Simulation summary

r²SCAN with HSE06 band edges run on BaPdTeO6 (space group P312), antisite Ba on the Pd sublattice (remark: further charges may be stable) finished: unpaired-electron count n_unp at a net charge of -1 = 1, unpaired-electron count n_unp at a net charge of -2 = 0.00